GaAuZr in F-43m, No. 216 | DFT (LDA) | cell volume: 235.6 Å³ | number of atoms in the cell: 12